Computed values

crystal	space group	theory	magnetic moment [μB per formula unit]
Sc4Zr5	P6/mmm, hexagonal	r2SCAN meta-GGA	0.00